Computed values

Within DFT (r2SCAN), tetragonal Sr₂MgGa₃Ge₄ in P-4m2, tetragonal is found to have a distance to the convex hull of 78 meV per atom, a cohesive energy of 3.32 eV/atom, an electronic density of states at the Fermi level N(EF) of 0.26 per eV per atom, a γ_band of 6.1 mJ/(mol K²) and a mass density of 5.22 g/cm3. Ta2NbRu in Fm-3m was studied in DFT (r2SCAN), where its distance to the convex hull equals 20 meV per atom, its cohesive energy equals 7.45 eV/atom, its electronic density of states at the Fermi level N(EF) equals 0.59 per eV per atom, its γ_band equals 5.56 mJ/(mol K²), its mass density equals 13.93 g/cm3 and its E_form (SOC) equals -0.300 eV/atom. tetragonal CuSn₂ in I4/mcm, tetragonal was studied in DFT (r2SCAN), where its distance to the convex hull equals 156 meV per atom, its cohesive energy equals 3.32 eV/atom, its electronic density of states at the Fermi level N(EF) equals 0.38 per eV per atom, its γ_band equals 2.67 mJ/(mol K²), its mass density equals 8.02 g/cm3 and its E_form (SOC) equals 0.161 eV/atom. tetragonal Zr₂RuPt₃Si₄ in P-4m2, tetragonal (at 15 gigapascals) was studied in PBEsol+DMFT, where its electronic specific heat coefficient Cel/T equals 7.66 mJ/(mol K²).